Simulation summary

crystal & space group & case & theory & computed band gap [eV] & measured \\
\hline
A15 Mo3Al & Pm-3n & at 6 GPa & AM05 & 0.00 & Mo3Al (A15, Pm-3n) at ambient pressure: band gap = 0 eV (a metal, no gap) \\